r²SCAN+rVV10 predicts that CH$_4$N$_2$O [P-42$_1$m] (at 3 GPa) has a hole mass (harmonic mean over directions) of 4.267 m_e.
LMBJ gives Na$_2$SSe [P6$_3$mc] (remark: doubtful) a hole mass (harmonic mean over directions) of 1.421 m_e.